Calculated properties

compound; symmetry; method; energy above the hull (EAH) [meV/atom]; cohesive energy per atom [eV atom⁻¹]; density ρ [g cm⁻³]
C12H8CuN6O7; C2/c; r2SCAN+rVV10; 479; 4.95; 1.96